Computed values

According to r2SCAN, orthorhombic Mn1 Mo5 Ta6 (No. 71) has a cell volume (Z = 2) of 395.5 Å³.